Calculated properties

r²SCAN and r²SCAN+rVV10 gives BaCu2GeSe4 (P3_121) an εs of 11.8.

PBEsol gives Cs2SbF5 (Cmcm) an εs of 8.4.